Calculated properties

compound	space group	functional	remark	net magnetization [μB/atom]
orthorhombic sodium copper niobium sulfide NaCu₂NbS₄	Ama2	DFT (PBE)	-	0.0
tetragonal C2 N3 V5	I4/mmm	DFT (r2SCAN)	-	0.0
rhombohedral dysprosium copper indium telluride DyCuIn₂Te₃	R3m	DFT (r2SCAN)	4f moments left out	0.0
tetragonal Br2 Ge1 I2 Rb2	I4/mmm	r²SCAN+rVV10	-	0.0
hexagonal thorium beryllium boride ThBeB	P6₃/mmc	DFT (r2SCAN)	-	0.0
MgCdPtO4	Imma	DFT (r2SCAN)	-	0.0
orthorhombic Cu1 Ge4 P3	P222₁	DFT (r2SCAN)	-	0.0
monoclinic Mg(OH)₂·H₂O	C2	rev-vdW-DF2	-	0.0
Ti5SiSb2	I4/mcm	DFT (r2SCAN)	-	0.0
K3Pt4In2	C2/c	DFT (r2SCAN)	-	0.0
orthorhombic Fe₂PtNi intermetallic	Pmmm	DFT (PBEsol)	-	1.6
tetragonal Zr₄TiTc₄ intermetallic	I4/mmm	DFT (r2SCAN)	the magnetic order is undecided	0.0
MgPd2Sb	Fm-3m	DFT (PBE)	-	0.0
tetragonal platinum iridium oxide Pt₅IrO₈	P-4m2	DFT (r2SCAN)	the magnetic order is undecided	0.1
trigonal magnesium scandium tungsten nitride MgSc₃W₆N₁₂	P312	DFT (r2SCAN)	-	0.0
orthorhombic K1 Li1 N2 Si1	Cccm	hybrid DFT (HSE06)	-	0.0
BeMnSiTe4	I-4	r²SCAN+rVV10	-	0.0
quadruple perovskite CaCu₃Mn₄O₁₂	-	DFT (PBE)	-	0.5
orthorhombic lithium aluminum bromide LiAlBr₄	Cmcm	rev-vdW-DF2	-	0.0
monoclinic Al1 Li1 S4 Si1	C2	r²SCANh	-	0.0
hexagonal As1 Br1 Cd3 Se4	P6₃mc	r²SCAN+D4	-	0.0
orthorhombic Cu3 Po2 Ta1 Te2	Cmm2	r²SCAN+D4	-	0.0
NaIr3O9	P-3m1	DFT (r2SCAN)	-	0.2
monoclinic lithium nickel oxide Li₃Ni₂O₅	C2	r²SCAN+U	the magnetic order is undecided	0.0
trigonal ordered Ta₁.₅Nb₀.₅B₂S	P3m1	r²SCAN+rVV10	-	0.1
trigonal Br2 Cd2 O1	P3m1	r²SCAN+rVV10	-	0.0
Bi2CdHfO6	R3	DFT (r2SCAN)	-	0.0
tetragonal radium fluoride RaF₂	P4/nmm	r²SCAN0	-	0.0
ThSbTe	P4/nmm	r²SCAN+rVV10	-	0.0
tetragonal RbCrF₃ perovskite	I4/mcm	r²SCAN+U+rVV10	-	0.0
LiY2Si2	P4/mbm	DFT (PBE)	-	0.0
cubic Mn₃RhAl₄ intermetallic	Im-3m	DFT (r2SCAN)	-	1.2